First-principles data

- SrSnO2 (Pmmn, #59): MACE-MPA-0 (machine-learned potential) unit cell volume (8 atoms) 175.7 Å³, volume per atom 21.97 Å³
- MgInGaS4 (P4122, #91): r²SCAN+rVV10 unit cell volume (Z = 4) 569.5 Å³
- magnesium acetylide (P42/mnm, #136): hybrid DFT (HSE06) unit cell volume 76.17 Å³, number of formula units Z 2, volume per atom 12.69 Å³
- CoCuAl2 (I4/mmm, #139): TM unit cell volume 191.1 Å³, number of atoms in the cell 16, volume per atom 11.94 Å³
- LuLaC2 (R-3m, #166): DFT (r2SCAN) unit-cell volume (hexagonal axes) 208.7 Å³, number of atoms in the cell 12, volume per atom 17.39 Å³
- HfTaNb (I4mm, #107): PET-MAD-S 1.6 (machine-learned potential) conventional cell volume (6 atoms) 117.0 Å³
- CuBiOTe (P4/nmm, #129): DFT (PBE) unit cell volume 159.7 Å³, number of formula units Z 2, volume per atom 19.96 Å³
- TiGe2TaO6 (Fm-3m, #225): DFT (PBEsol) cell volume V 480.5 Å³, number of formula units Z 4
- InGa5P3Sb3 (Pm): PET-OMat-S (machine-learned potential) unit cell volume (12 atoms) 313.3 Å³, volume per atom 26.11 Å³
- tin(IV) sulfide (Fd-3m, #227): r²SCAN+D3(BJ) unit cell volume (48 atoms) 1108 Å³, volume per atom 23.09 Å³
- Pd2Tl3 (P-3m1, #164): HSE03 unit cell volume 111.8 Å³, number of atoms in the cell 5, volume per atom 22.35 Å³
- CaMg2Bi2 (P-3m1): WC volume of the unit cell 148.8 Å³, number of formula units Z 1, volume per atom 29.76 Å³